Simulation summary

DFT-r2SCAN gives CdF6He2Sn [#225] a conventional cell volume (40 atoms) of 585.7 Å³.